Calculated properties

r2SCAN run on HfZr3Ni2 in #99 finished: number of interstitial electrons per formula unit = 0.39
r2SCAN run on Y2In in #194, (11-20)-oriented surface, Y2In-terminated, with Y2In beneath finished: Δz of surface In (positive away from the slab center) = -0.09 Å
r2SCAN run on MoCr2Ir5 in #42 finished: C44 = 113 GPa, C55 = 177 GPa, C66 = 156 GPa
r2SCAN run on BaZn2AlGe in Imm2 finished: minimum Zn–Zn interatomic distance = 2.58 Å, nearest-neighbour Zn–Al distance = 2.64 Å, nearest-neighbour Al–Ge distance = 2.66 Å, nearest-neighbour Ba–Ge distance = 3.37 Å
r2SCAN run on Zn8Al in #139 finished: Im ε_inter at ħω = 3 eV = 12, Im ε_inter at ħω = 5 eV = 1.6
derived from HSE06, and from the study of self-trapping (r2SCAN+rVV10, with the carrier's self-interaction removed), with any spin-orbit correction run on Cs8(SH)4(SeH)3F in #6 finished: computed Eg (incl. any SOC shift) − STH level depth = 1.51 eV
LDA run on HgPbS2 in #115, at 1.5 GPa (remark: without LO-TO splitting) finished: highest phonon wavenumber at q = 0 (without LO–TO splitting) = 268 cm^-1
r2SCAN+U run on LiFeAs2O7 in #5 finished: energy separation to the next valence band of the same spin = 0.02 eV
LDA run on Pb2HgSTe2 in #44 (remark: without LO-TO splitting) finished: highest phonon wavenumber at q = 0 (without LO–TO splitting) = 156 cm^-1
r2SCAN run on Y2Zn6In in #164 finished: average Bader charge of Y = 1.58 e, average Bader charge of Zn = -0.45 e, average Bader charge of In = -0.47 e
r2SCAN run on FeCoPtMn5 in #25 finished: density of states N(E) averaged over approximately EF ± 0.2 eV = 0.992 states/eV per atom, degree of spin polarisation around EF = 33.07 %, largest local magnetic moment (spin contribution) = 3.164 Bohr magnetons
HSE06 run on SrPbW2O8 in #82 finished: computed lowest direct bandgap = 5.08 eV, computed energy gap including spin-orbit interaction = 4.36 eV
r2SCAN run on Fe3Ge4 in #12 finished: Fermi-level DOS projected onto Fe 3d orbitals (per eV per Fe atom) = 0.58, Fermi-level DOS projected onto Ge 4s orbitals (per eV per Ge atom) = 0.020, Fermi-level DOS projected onto Ge 4p orbitals (per eV per Ge atom) = 0.16
r2SCAN run on AuIrS2 in P63/mmc, at 600 K finished: lattice thermal conductivity along the a axis = 17 W/(m·K), κ_lat (b axis) = 17 W/(m·K), c-axis lattice thermal conductivity = 20 W/(m·K)
r2SCAN run on Sc2SnP in #63 finished: C11 = 135 GPa, C12 = 43.9 GPa, C13 = 70.2 GPa, C22 = 182 GPa, C23 = 34.1 GPa, C33 = 147 GPa
r2SCAN shifted to the HSE06 gap run on Th2Se5 in #60 finished: n(0) = 4.05, high-frequency dielectric constant ε∞ = 16.4, zero-frequency electronic birefringence Δn(0) = 1.501, optical birefringence at 589 nm = 1.731, direct absorption edge (α = 1 μm⁻¹) = 1.42 eV
r2SCAN+rVV10 run on La5AlS4 in #87 finished: modulus of rigidity (G) = 39.4 GPa, elastic modulus (E) = 100 GPa, Poisson's ratio (μ) = 0.27, density = 5.28 g/cm^3, bulk modulus B = 73.1 GPa, elastic anisotropy (universal index) = 1.8
PBEsol run on Sn2HfGeP4 in Cm finished: lowest zone-center optical phonon frequency (negative if imaginary) = -57.92 cm^-1
r2SCAN+U run on MgCrSi2O6 in #15 finished: C44 = 80.7 GPa, C55 = 71.1 GPa, C66 = 32.9 GPa, C15 = 33.6 GPa, C25 = 13.7 GPa, C35 = 9.6 GPa
r2SCAN+rVV10 run on K3InPa2Te6 in #12 finished: largest sphere-integrated spin magnetic moment = 1.04 Bohr magnetons
SevenNet-0 (machine-learned potential) run on HfMn2P2 in #139 (remark: without LO-TO splitting) finished: highest phonon wavenumber at q = 0 (without LO–TO splitting) = 397 cm^-1
r2SCAN run on MgPd8Cu2 in #12 (remark: metallic, and in good metals electrons carry most of the heat) finished: Pugh ratio (K/G) = 3.26, longitudinal wave speed cL = 4.70 km s⁻¹, shear wave velocity = 2.19 km s⁻¹, mean sound velocity vm = 2.47 km s⁻¹, ΘD = 302 K, κ_min = 0.85 W/(m·K)
r2SCAN run on Ga3AlN4 in #6 finished: temperature coefficient of the valence band edge at 300 K (fixed lattice) = 0.15 meV/K, fixed-lattice zero-point renormalisation of the valence band edge = 124 meV, phonon-induced shift of the valence band top at T = 300 K in a fixed cell = 149 meV
r2SCAN run on TiPd4Au2 in C2/m finished: Vzz(Ti) = 0.50 ×10²¹ V/m², magnitude of the Ti quadrupole coupling constant = 2.97 MHz, highest nuclear quadrupole resonance frequency of titanium = 0.636 MHz